Zr2CoCu (P2_1/m, no. 11)
functional: r²SCAN
mean Bader basin volume (Zr): 15.1 Å³
mean Bader basin volume (Co): 19.0 Å³
mean Bader basin volume (Cu): 18.4 Å³

lithium metahafnate (C2/c, no. 15)
functional: r²SCAN
mean Bader basin volume (Li): 3.0 Å³
mean Bader basin volume (Hf): 9.7 Å³
mean Bader basin volume (O): 14.6 Å³

Hg3MoSe2F6 (P-1)
functional: r2SCAN+U
mean Bader basin volume (Hg): 24.6 Å³
mean Bader basin volume (Mo): 10.5 Å³
mean Bader basin volume (Se): 26.9 Å³
mean Bader basin volume (F): 14.8 Å³

Ni4IrPt4 (I4/mmm)
functional: r²SCAN
mean Bader basin volume (Ni): 10.0 Å³
mean Bader basin volume (Ir): 15.4 Å³
mean Bader basin volume (Pt): 16.1 Å³

Ba6Y2Al4O15 (P2/c)
functional: r²SCAN
mean Bader basin volume (Ba): 23.5 Å³
mean Bader basin volume (Y): 12.2 Å³
mean Bader basin volume (Al): 3.6 Å³
mean Bader basin volume (O): 16.4 Å³

CaPt2Au4 (I4/mmm, no. 139)
functional: r²SCAN
mean Bader basin volume (Ca): 12.9 Å³
mean Bader basin volume (Pt): 18.2 Å³
mean Bader basin volume (Au): 20.1 Å³

Ni5PdZn6 (Cmmm, no. 65)
functional: r²SCAN
mean Bader basin volume (Ni): 12.2 Å³
mean Bader basin volume (Pd): 16.0 Å³
mean Bader basin volume (Zn): 11.2 Å³

Cs2LiAgSe2 (Ibam, no. 72)
functional: r2SCAN+rVV10
mean Bader basin volume (Cs): 37.0 Å³
mean Bader basin volume (Li): 3.9 Å³
mean Bader basin volume (Ag): 20.9 Å³
mean Bader basin volume (Se): 37.6 Å³

SrZnUO5 (C2/c)
functional: r²SCAN
mean Bader basin volume (Sr): 18.2 Å³
mean Bader basin volume (Zn): 11.4 Å³
mean Bader basin volume (U): 14.2 Å³
mean Bader basin volume (O): 16.0 Å³

Ba2MgGa (R3m, no. 160)
functional: r2SCAN+rVV10
mean Bader basin volume (Ba): 48.2 Å³
mean Bader basin volume (Mg): 18.9 Å³
mean Bader basin volume (Ga): 55.7 Å³

Cu3Sn (P63/mmc)
functional: r²SCAN
mean Bader basin volume (Cu): 12.6 Å³
mean Bader basin volume (Sn): 18.4 Å³

Ag2MgCl6 (P2_1/c, no. 14)
functional: r2SCAN+rVV10
mean Bader basin volume (Ag): 16.5 Å³
mean Bader basin volume (Mg): 5.5 Å³
mean Bader basin volume (Cl): 28.1 Å³

Ba2RuO3 (Immm, no. 71)
functional: r²SCAN
mean Bader basin volume (Ba): 23.5 Å³
mean Bader basin volume (Ru): 17.7 Å³
mean Bader basin volume (O): 13.6 Å³

RbLiBeF4 (P6_3, no. 173)
functional: r²SCAN
mean Bader basin volume (Rb): 25.5 Å³
mean Bader basin volume (Li): 2.9 Å³
mean Bader basin volume (Be): 1.3 Å³
mean Bader basin volume (F): 16.5 Å³

Ti5PdIn4 (P4/mmm, no. 123)
functional: r²SCAN
mean Bader basin volume (Ti): 13.2 Å³
mean Bader basin volume (Pd): 21.5 Å³
mean Bader basin volume (In): 24.0 Å³

C18H8B2N4O4 (P-1)
functional: r2SCAN+rVV10
mean Bader basin volume (C): 9.8 Å³
mean Bader basin volume (H): 6.5 Å³
mean Bader basin volume (B): 5.4 Å³
mean Bader basin volume (O): 16.5 Å³
mean Bader basin volume (N): 21.4 Å³

CsGaAl2I8 (R-3, no. 148)
functional: r2SCAN+rVV10
mean Bader basin volume (Cs): 42.3 Å³
mean Bader basin volume (Ga): 24.9 Å³
mean Bader basin volume (Al): 6.8 Å³
mean Bader basin volume (I): 52.3 Å³

C11H13N3O3 (P-1, no. 2)
functional: r2SCAN+rVV10
mean Bader basin volume (C): 9.9 Å³
mean Bader basin volume (H): 5.4 Å³
mean Bader basin volume (O): 17.2 Å³
mean Bader basin volume (N): 12.3 Å³

Ca2SnGe (P2_1/m, no. 11)
functional: r²SCAN
mean Bader basin volume (Ca): 15.7 Å³
mean Bader basin volume (Sn): 41.4 Å³
mean Bader basin volume (Ge): 37.1 Å³

Ca2AuZn2 (C2/m, no. 12)
functional: r²SCAN
mean Bader basin volume (Ca): 15.5 Å³
mean Bader basin volume (Au): 31.7 Å³
mean Bader basin volume (Zn): 26.6 Å³

Th2In (I4/mcm)
functional: r²SCAN
mean Bader basin volume (Th): 31.9 Å³
mean Bader basin volume (In): 28.6 Å³

Sr3Mg2Ga4 (C2/m, no. 12)
functional: r²SCAN
mean Bader basin volume (Sr): 21.6 Å³
mean Bader basin volume (Mg): 10.9 Å³
mean Bader basin volume (Ga): 39.2 Å³

Zn5Al (Amm2)
functional: r²SCAN
mean Bader basin volume (Zn): 15.3 Å³
mean Bader basin volume (Al): 13.1 Å³

C2H10CeCl3O3 (P-1)
functional: r2SCAN+rVV10
mean Bader basin volume (Ce): 18.3 Å³
mean Bader basin volume (H): 4.8 Å³
mean Bader basin volume (C): 9.3 Å³
mean Bader basin volume (O): 15.3 Å³
mean Bader basin volume (Cl): 30.8 Å³